DFT results

Within LDA (VWN), C14 HfFe2 (space group P63/mmc) is found to have a net moment per formula unit of 2.74 μB.

TcNi2B2 (space group Imm2) was studied in DFT (r2SCAN), where its net moment per formula unit equals 0.00 μB.

Within DFT (r2SCAN), MgTa2N3 (space group Immm) is found to have a net magnetisation per formula unit of 0.00 μB.

K7Ca8Bi8ZnCl48 (space group P1) was studied in HSEsol (remark: the magnetic order is undecided), where its total spin moment per formula unit equals 1.00 μB.

FeCo9Pt2 (space group P3m1) was studied in hybrid DFT (HSE06) (remark: doubtful: the cells may be in different spin or electronic states, so their differences needn't come from the stated change; another spin order may be lower), where its total spin moment equals 21.16 μB/formula unit.

Within r2SCAN+rVV10, GeO (space group P212121) is found to have a total magnetic moment per formula unit of 0.00 μB.

NiCo6Al (space group P4/mmm) was studied in DFT (LDA) (remark: another spin order may be lower), where its magnetic moment per formula unit equals 8.85 μB.

Within DFT (r2SCAN), Zr4BN2 (space group Cmmm) is found to have a magnetic moment of 0.00 μB/formula unit.

indium gallium zinc oxide (space group R3m) was studied in r2SCAN+rVV10, where its total spin moment equals 0.00 μB per formula unit.

ZnZrSe3 (space group P-3m1) was studied in DFT (r2SCAN), where its total magnetic moment equals 0.00 μB per formula unit.

Within r2SCAN+U+rVV10, AlTiCl6 (space group P-31m) is found to have a magnetic moment of 0.00 μB per formula unit.

VIr4Zn3 (space group Pmmn) was studied in DFT (r2SCAN), where its magnetic moment equals 0.00 μB per formula unit.

Li8Ca5MgSi4N12 (space group C2/m) was studied in DFT (r2SCAN), where its magnetic moment per formula unit equals 0.00 μB.

Within MS-B86bl, RuFeP2 (space group Pmc21) is found to have a total magnetic moment of 0.12 μB per formula unit.

Ba2ThZr4N8 (space group R-3m) was studied in DFT (r2SCAN), where its total spin moment equals 0.00 μB per formula unit.

Within DFT (PBEsol), copper(II) tantalate (space group P-421m) (remark: another spin order may be lower) is found to have a magnetic moment per formula unit of 1.00 μB.

CaScO(BO3) (space group Pnma) was studied in DFT (r2SCAN), where its total magnetic moment equals 0.00 μB/formula unit.

strontium tellurate (space group Pbcn) was studied in PBE0, where its total magnetic moment per formula unit equals 0.00 μB.

PdPtF5 (space group C2/c) was studied in DFT (r2SCAN), where its net magnetic moment equals 0.00 μB per formula unit.

Within DFT (r2SCAN), Na2Ni2O3 (space group P21/c) is found to have a magnetic moment of 0.00 μB/formula unit.

Fr2CuMnCl6 (space group I4/mmm) was studied in r2SCAN+U+rVV10, where its net moment per formula unit equals 4.0 μB.

Within DFT (r2SCAN), LiGdP2S6 (space group P-1) is found to have a total spin moment per formula unit of 7.0 μB.

Na3Mn2PuS6 (space group C2/m) was studied in DFT (r2SCAN), where its magnetic moment equals 13.00 μB per formula unit.

Within r2SCAN+rVV10, niobium dioxyfluoride (space group Cc) is found to have a magnetic moment of 0.00 μB/formula unit.